Computed values

Task: estimate the GGA-PBEsol result for NiAs-type SnIr (under biaxial strain of -0.8% in the (0001) plane).
Answer: near-Fermi-level density of states (DOS, window half-width ≈ 0.2 eV) 0.377 states/eV per atom, mean Fermi speed 8.243 10⁵ m/s, orientationally averaged unscreened plasma frequency 6.426 eV, basal-plane Drude plasma energy ħω_p 6.952 eV, Drude ħω_p (c-axis component) 5.215 eV and ρ0λ averaged over transport directions 10.85 10⁻¹⁶ Ω m²

Q: What does GGA-PBEsol give for VTiSi₂ (#123)?
A: The near-Fermi-level density of states (DOS, window half-width ≈ 0.2 eV) is 0.750 states/eV per atom, the mean Fermi speed is 2.819 10⁵ m/s, the elastic stiffness coefficient c11 is 171.7 GPa, the elastic stiffness coefficient c12 is 185.6 GPa, the elastic stiffness coefficient c13 is 46.20 GPa and the elastic stiffness coefficient c33 is 314.3 GPa.

Task: estimate the LDA result for rock-salt ScP (Fm-3m).
Answer: near-Fermi-level density of states (DOS, window half-width ≈ 0.2 eV) 0.131 states/eV per atom, arithmetic mean of the Voigt and Reuss shear moduli 71.03 GPa, isotropic Young's modulus in the Voigt–Reuss–Hill (VRH) scheme 175.6 GPa, elastic stiffness coefficient c11 258.7 GPa, elastic stiffness coefficient c12 36.92 GPa and elastic stiffness coefficient c44 52.31 GPa

Task: estimate the PBE+D3 result for Ag2CuIn (I-4m2).
Answer: near-Fermi-level density of states (DOS, window half-width ≈ 0.2 eV) 0.285 states/eV per atom

Q: What does GGA-PBEsol give for Ti₂CSn MAX phase ([0001] axis strained uniaxially by -2%)?
A: The near-Fermi-level density of states (DOS, window half-width ≈ 0.2 eV) is 0.436 states/eV per atom, the strain energy per atom is 4.678 meV per atom and the stress along the uniaxial loading direction (positive for tension) is -5.138 GPa.

Q: What does TPSS give for WAlB (Cmcm)?
A: The near-Fermi-level density of states (DOS, window half-width ≈ 0.2 eV) is 0.202 states/eV per atom.

Task: estimate the LDA result for Co2ScSi2 (I4/mmm).
Answer: near-Fermi-level density of states (DOS, window half-width ≈ 0.2 eV) 0.504 states/eV per atom

Q: What does vdW-DF-C09 give for CaAl2Si2 (P-3m1) (on the lattice of SrAl2Si2)?
A: The near-Fermi-level density of states (DOS, window half-width ≈ 0.2 eV) is 0.119 states/eV per atom.

Q: What does PBE+D3(BJ) give for B2 AgMg?
A: The near-Fermi-level density of states (DOS, window half-width ≈ 0.2 eV) is 0.277 states/eV per atom, the mean Fermi speed is 12.77 10⁵ m/s, the orientationally averaged unscreened plasma frequency is 8.574 eV and the ρ0λ averaged over transport directions is 9.004 10⁻¹⁶ Ω m².

Task: estimate the GGA-PBE result for the (001) face of Co₂PtSi₆ (#71) (5.7 Å thin film).
Answer: near-Fermi-level density of states (DOS, window half-width ≈ 0.2 eV) 0.392 states/eV per atom

Task: estimate the r²SCAN result for theta-TaN (P-6m2) (+1.5% uniaxial strain along [0001]).
Answer: near-Fermi-level density of states (DOS, window half-width ≈ 0.2 eV) 0.027 states/eV per atom, strain energy per atom 5.976 meV per atom and stress along the uniaxial loading direction (positive for tension) 11.77 GPa

Task: estimate the LDA result for NbTiC₂ (#166).
Answer: near-Fermi-level density of states (DOS, window half-width ≈ 0.2 eV) 0.323 states/eV per atom and mean Fermi speed 6.068 10⁵ m/s